Simulation summary

Sn5TeS4 (C2/m); HSE06 + spin-orbit coupling; undoped Seebeck coefficient at 300 K -15 μV/K; undoped Seebeck coefficient at 600 K 7 μV/K; undoped Seebeck coefficient at 900 K 12 μV/K
Sr3Ni2O5 (Immm); r2SCAN+U; compression modulus 122 GPa
Sc3CBi (Pm-3m); r²SCAN; compression modulus 100 GPa
La4CSeS2 (P2/m); r2SCAN+rVV10; atomic volume 25.1 Å³/atom